{"compound": "Mg4Te3Se", "space_group": "No. 115", "method": "AMSET without the carriers' screening of phonons (r2SCAN's bands fitted to HSE06's, with spin-orbit coupling)", "n-type carrier mobility at 300 K computed with AMSET [cm2/V·s]": 185, "AMSET power factor at 300 K and optimal electron doping [μW/(cm K²)]": 2.1, "AMSET-predicted Seebeck coefficient α at 300 K for 10¹⁹ cm⁻³ electron doping [uV/K]": -125, "maximum n-type thermoelectric figure of merit at 300 K for an assumed κL": 0.06, "AMSET electron mobility along the second-best axis at 300 K [cm2/V·s]": 183, "polar optical phonon scattering rate of electrons in the pure crystal at 300 K [per ps]": 38.2}